Computed values

We ran HSE06 on a random solid solution of B$_x$Ga$_{1-x}$N (x = 0.75) [P6$_3$/mmc] (remark: The cell didn't keep the structure that is given, since its atoms moved up to 1.3 Å from their sites, so its values are those of a distorted form) and found that its theoretical E$_g$^SOC is 4.23 eV.
We ran r2SCAN+rVV10 on bcc Cs(110)/monoclinic Bi$_2$Se$_3$O$_{10}$(110) and found that its minimum interfacial distance is 2.77 Å and its interfacial dipole is -2.55 eV.
We ran r2SCAN + SOC on MgHf2CoIr2Al2 [P-4m2] and found that its magneto-crystalline anisotropy energy density K$_{MCA}$ is 0.66 MJ/m³ and its magnetic anisotropy ΔE is 0.51 meV per magnetic atom.
When RbAgS [Cmcm] is calculated with HSE06, the theoretical electronic band gap is 3.0 eV.
We ran rVV10 on an ultrathin sheet of rhombohedral NbSeTe [R3m] (1L nanosheet) and found that its energy of cleavage is 0.5 J m-2.
We ran r2SCAN on Nb8Ge [Fmmm] and found that its highest phonon energy ħω_max is 29 meV.
When AgCuS [Cmcm] is calculated with r2SCAN, the energy above hull (E$_{hull}$) is 17 meV atom⁻¹, the E$_{coh}$ per atom is 3.42 eV atom⁻¹ and the mass density is 6.14 g/cm^3. As measured, AgCuS (Cmcm) has a density of 6.26 g/cm³ (stromeyerite, calculated from X-ray cell).
When Sr4Ca3Pt2 [C2/m] is calculated with r2SCAN, the energy above hull (E$_{hull}$) is 67 meV atom⁻¹, the E$_{coh}$ per atom is 3.25 eV atom⁻¹, the mass density is 4.25 g/cm^3 and the E$_{form}$ (SOC) is -0.465 eV atom⁻¹.
We ran r2SCAN+rVV10 on triclinic C$_{10}$H$_8$N$_2$O$_7$P$_2$Sn$_3$ [P-1] and found that its stiffness coefficient c$_{24}$ is 4.0 GPa, its stiffness coefficient c$_{25}$ is -1.8 GPa, its stiffness coefficient c$_{26}$ is 3.2 GPa, its stiffness coefficient c$_{34}$ is -3.1 GPa, its stiffness coefficient c$_{35}$ is -1.8 GPa and its stiffness coefficient c$_{36}$ is -1.3 GPa.
When a (101)-oriented surface of tetragonal BaMnSb$_2$ [I4/mmm] (a half layer of Sb termination above Sb and Mn) is calculated with r2SCAN+rVV10, the sphere-integrated magnetic moment of the topmost manganese atoms is 4.14 Bohr magnetons.
We ran r2SCAN on orthorhombic Mg$_5$Ti [Pmma] and found that its logarithmic derivative of the magnetic moment with respect to volume is 1.39 and its bulk modulus B is 46.4 GPa.
When AlNbO4 [P2/c] is calculated with r2SCAN (remark: doubtful), the directional harmonic mean hole mass ⟨1/m$_h$*⟩⁻¹ is 2.019 m₀.
We ran r2SCAN+U on orthorhombic TaWO$_4$ [Cmmm] and found that its electron DOS effective mass is 2.5 m₀, its effective density of states in the conduction band at 300 K is 1e+20 cm⁻³, its energy of the next same-spin conduction band above the lowest conduction band is 1.06 eV, its hole effective mass is 1.8 m₀, its effective hole mass for density of states calculations is 3.2 m₀ and its N$_v$ at 300 K is 1.4e+20 cm⁻³.
We ran r2SCAN on MnRh3Ga4 [P4/mmm] and found that its G is 67.0 GPa, its E-modulus is 177 GPa, its ν is 0.32, its mass density is 9.76 g/cm^3, its bulk modulus B is 162 GPa and its universal elastic anisotropy index is 0.68.
When hexagonal Mg$_3$RuRh$_2$Sn$_3$ [P-62m] is calculated with r2SCAN, the absolute value of eQV_zz/h at the ruthenium nucleus is 104 MHz, the highest Ru NQR frequency is 31.1 MHz, the principal EFG component V$_{zz}$ at the Rh site is 3.01 ×10²¹ V/m², the η of the EFG at Rh is 0.00, the principal EFG component V$_{zz}$ at the Sn site is 13.7 ×10²¹ V/m² and the η of the EFG at Sn is 0.89.
When Sc3CoC4 on Ga2AsSb(001) is calculated with r2SCAN with HSE06 band edges (remark: this method failed its lab check), the n-SBH is -0.03 eV and the p-SBH is 0.44 eV.
We ran LDA on cubic KBa$_2$O$_6$Br [Fm-3m] and found that its average volume per atom is 14 Å3/atom.
When tetragonal BeHg$_2$MgTe$_4$ [I-4] is calculated with MACE-MPA-0 (machine-learned potential), the lowest zone-center optical phonon frequency (negative if imaginary) is 30.67 cm⁻¹.
When face-centered cubic Pt(100)/orthorhombic NbB(111) is calculated with r2SCAN+rVV10, the ideal work of separation (W$_{sep}$) is 5.52 J m-2, the minimum interfacial distance is 2.07 Å and the contact potential difference (CPD) is 1.59 eV.
When Ni2Si on Si(111), with segregated Au is calculated with r2SCAN with HSE06 band edges (remark: this method failed its lab check), the n-SBH is 0.58 eV and the p-SBH is 0.54 eV.
We ran r2SCAN+rVV10 on GdAt2Cl [C2/m] and found that its energy above hull (E$_{hull}$) is 45 meV atom⁻¹, its mass density is 5.92 g/cm^3 and its E$_{form}$ (SOC) is -1.629 eV atom⁻¹.
When olivine cobalt orthosilicate is calculated with BEEF-vdW, the theoretical minimum direct band gap is 0.41 eV.
We ran GFN1-xTB (tight binding) on rhombohedral Pb$_4$CdSe$_5$ [R-3m] and found that its lowest zone-center optical phonon frequency (negative if imaginary) is 39.84 cm⁻¹.
When a (211)-oriented surface of cubic Ru$_3$Ge$_4$As$_3$ [Im-3m] is calculated with r2SCAN (remark: on (211), next to Ru), the r²SCAN barrier height ΔE‡ for dissociating adsorbed H$_2$ is 0.15 eV, the r²SCAN transition state energy for dissociative chemisorption of H$_2$ is -0.39 eV and the dissociative chemisorption energy of H$_2$ with fragments on neighbouring sites at the r²SCAN level is -0.39 eV.
We ran r2SCAN with HSE06 band edges on the H interstitial in orthorhombic SrSc$_2$S$_4$ [Pnma] (at the chemical potential limit most favorable to the defect) and found that its E$_{form}$ at the VBM (q = +1) is 0.23 eV and its E$_{form}$ at the VBM (q = -1) is 3.99 eV.
When RbBe2(BO3)F2 [R32] is calculated with r2SCAN, the mass density is 2.96 g/cm^3, the energy above the convex hull of competing phases is -31 meV atom⁻¹ and the E$_{coh}$ per atom is 5.80 eV atom⁻¹.
We ran r2SCAN on a (010)-oriented surface of orthorhombic SrSn [Cmcm] (Sr termination above Sn) and found that its out-of-plane displacement of outer strontium atoms (positive away from the slab centre) is -0.11 Å.
When InAu2Sb [R-3m] (+2.4% uniaxial strain along [1-100]) is calculated with PET-OMat-S (machine-learned potential), the strain energy per atom is -0.143 meV atom⁻¹ and the uniaxial normal stress (compression negative) is -0.030 GPa.
When orthorhombic VPd$_2$ [Immm] is calculated with r2SCAN, the G is 77.6 GPa, the E-modulus is 203 GPa, the ν is 0.31, the mass density is 10.1 g/cm^3, the bulk modulus B is 178 GPa and the universal elastic anisotropy index is 1.1.
We ran MACE-MPA-0 (machine-learned potential) on tetragonal Lu$_2$CoGa$_8$ [P4/mmm] and found that its formation energy from the elements is -0.5 eV atom⁻¹.
We ran GFN1-xTB (tight binding) on rhombohedral Al$_4$P$_2$AsSb [R3m] (under 8 GPa pressure) and found that its average volume per atom is 20 Å3/atom.
We ran HSE06 on monoclinic Na$_2$MnRh$_2$Se$_6$ [C2/m] and found that its theoretical minimum direct band gap is 0.81 eV.